First-principles data

Formula	Space group	Theory	Result
tetragonal AgZn₂AlTe₄	I4̄2m, #121	r²SCAN+rVV10	u_rms of Ag along c at 298 K 0.153 Å; root mean square atomic displacement (Ag, ⊥ c, 298 K) 0.152 Å; u_rms of Zn along c at 298 K 0.132 Å; root mean square atomic displacement (Zn, ⊥ c, 298 K) 0.129 Å; u_rms of Al along c at 298 K 0.107 Å; root mean square atomic displacement (Al, ⊥ c, 298 K) 0.114 Å
trigonal NaBaCuF₆	P312, #149	DFT (r2SCAN)	valence-band separation E_v1 − E_v2 within the VBM spin channel 0.00 eV
tetragonal LaPt₂GaAl	P4/nmm, #129	DFT (r2SCAN)	energy width ΔE of the hyperbolic window 0.00 eV; mean interband ε″ (800–2500 nm) 41
orthorhombic Y₅RuRh₂	Pbam, #55	DFT (r2SCAN)	real part of the dielectric constant at a wavelength of 633 nm 4.0; optical dielectric constant (imaginary part, 633 nm) 22